Formula & Symmetry & Theory & Lowest photon energy with direct absorption coefficient α_dir ≥ 1 μm⁻¹ [eV] & Theoretical absorption onset relative to the band gap [eV] & Lowest photon energy with direct absorption coefficient α_dir ≥ 10 μm⁻¹ [eV] & Absorption coefficient at 589 nm from direct transitions [per μm] & Ideal solar cell efficiency η (thickness L = 0.5 μm, direct absorption) [%] \\
\hline
Mo2AlKO8 & P-3m1, No. 164 & r2SCAN shifted to the HSE06 gap & 5.55 & 0.12 & 5.69 & 0.00 & 0.0 \\
FrOH·H2O & Amm2, No. 38 & r2SCAN shifted to the HSE06 gap & 5.79 & 0.42 & 7.16 & 0.00 & 0.0 \\